First-principles data

When Ba4PtO6 (space group #167) (at a temperature of 600 K) is calculated with r²SCAN, the lattice thermal conductivity is 1.6 W/m-K, the isotopically pure κ_ph is 1.6 W/m-K, the κ_lat (grain size 100 nm) is 1.4 W/m-K, the lattice thermal diffusivity α_L is 0.68 mm²/s, the volumetric specific heat at constant volume is 2.28 MJ/(m³ K) and the heat-capacity-weighted mean anharmonic linewidth relative to frequency (%) is 5.0.

When a (11-23) slab of Ba2Zr7O16 (space group #148) (outermost layer 2 O, subsurface 3 O, from the bulk band edges) is calculated with HSE, the surface ionization potential is 7.19 eV.

We ran r²SCAN+U on Ba3Fe2TeO9 (space group #186) and found that its magnetic moment per atom is 0.00 μB/atom.

When VWRh2 (space group #123) is calculated with r²SCAN, the average volume per atom is 14.0 Å³ per atom.

We ran r²SCAN+rVV10 on wurtzite ZnTe (space group P63mc) and found that its mass per unit volume is 5.70 g/cc, its formation energy with respect to competing phases is 6 meV atom⁻¹ and its energy of cohesion is 2.62 eV per atom. As measured, ZnTe (F-43m) has a cohesive energy of 2.25 eV per atom (298 K). As measured, ZnTe (zincblende, F-43m) has a density of 5.64 g/cm³.

When Sr3CaSb2S (space group #71) is calculated with r²SCAN+rVV10, the electron effective mass along b is 0.19 m_e, the electron m* (∥ a) is 0.34 m_e and the electron effective mass along c is 0.94 m_e.

When Ta2RhZn (space group C2/m) is calculated with r²SCAN, the mass per unit volume is 14.06 g/cc, the formation energy with respect to competing phases is 102 meV atom⁻¹, the energy of cohesion is 5.99 eV per atom and the N(E_F) is 0.77 per eV per atom.

When Ba2PtBiN (space group #123) is calculated with r²SCAN+rVV10, the unscreened plasma frequency is 4.32 eV, the r.m.s. Fermi speed is 8.77 ×10⁵ m/s, the interconnect figure of merit ρλ is 23.3 ×10⁻¹⁶ Ω m², the smallest principal plasma frequency is 0.86 eV, the Drude plasma energy (maximum over directions) is 7.39 eV and the ρ × λ (best axis) is 8.02 ×10⁻¹⁶ Ω m².

When a (001) slab of NaNbO2F2 (space group #14) (outermost layer O, subsurface NaF, from the bulk band edges) is calculated with r²SCAN, the surface ionization potential is 8.16 eV.

We ran HSE on C4H12Cl4FeP (space group #186) and found that its computed smallest direct gap is 3.89 eV.

We ran r²SCAN on La4Ir2Ag5 (space group #10) and found that its ρ × λ (worst axis) is 43.2 ×10⁻¹⁶ Ω m².

We ran r²SCAN+U on Tl2Ni(SeO4)2·6H2O (space group #14) and found that its C44 is 8.5 GPa, its C55 is 12.8 GPa, its C66 is 5.3 GPa, its C15 is -6.1 GPa, its C25 is -0.1 GPa and its C35 is -1.0 GPa.

When Au2In3Sn (space group #160) is calculated with r²SCAN, the bulk modulus K is 69 GPa.

When a (111) slab of Ba2SnS3F2 (space group #62) (outermost layer a half-occupied layer of S, subsurface a half-occupied layer of S, a half-occupied layer of Sn, a half-occupied layer of S and Sn, from the bulk band edges) is calculated with r²SCAN, the surface ionization potential is 6.20 eV.

We ran the Bethe-Salpeter equation (on r²SCAN's bands, from G0W0's gap) on Nd2ScInO6 (space group P31m) (gap: G0W0) (remark: 4f levels left out) and found that its computed excitation energy of the lowest bright exciton (using the G0W0 quasiparticle gap) is 4.35 eV.

When Ti2FeNi (space group #225) is calculated with r²SCAN, the bare intraband plasma frequency ħω_p is 4.61 eV, the lowest plasmon energy is 8.67 eV, the total solar absorptance of an opaque surface is 44 %, the daylight transmittance of a 10 nm film is 21 % and the average interband ε₂ between 800 and 2500 nm is 23.